Simulation summary

According to LDA, TiCrN2 (P4/mmm, tetragonal) (remark: other calculations of this phase find no net moment) has a total magnetization of 2.2 μB per formula unit.

At the r2SCAN+rVV10 level, RbMgWN3 (Cmcm, orthorhombic) shows a total magnetization of 0.00 μB per formula unit.

At the LDA level, VMnCoCu (Pmmm, orthorhombic) (remark: doubtful; another spin order may be lower) shows a total magnetization of 1.69 μB per formula unit.

At the r2SCAN+rVV10 level, Cr2Ga2Se5S (Cm, monoclinic) (remark: another spin order may be lower) shows a total magnetization of 6.0 μB per formula unit.

According to PBE, monoclinic nickel diphosphide has a total magnetization of 0.00 μB per formula unit.

According to r2SCAN+rVV10, Bi2ZrO5 (P42) has a total magnetization of 0.00 μB per formula unit.

At the r2SCAN level, FeCo4 (I4/m, tetragonal) shows a total magnetization of 10.52 μB per formula unit.

At the r2SCAN level, RbTaTeO6 (P4122) shows a total magnetization of 0.00 μB per formula unit.

At the r2SCAN level, TaWSb (P4/nmm, tetragonal) shows a total magnetization of 0.00 μB per formula unit.

According to HSE06, CaIrMnSi2 (I-4m2, tetragonal) has a total magnetization of 3.13 μB per formula unit.

At the r2SCAN level, Dy2NiCu2Si5 (P4mm, tetragonal) (remark: 4f moments left out) shows a total magnetization of 0.00 μB per formula unit.

According to r2SCAN+rVV10, Ag2Ti2P2S11 (Pnma, orthorhombic) has a total magnetization of 0.00 μB per formula unit.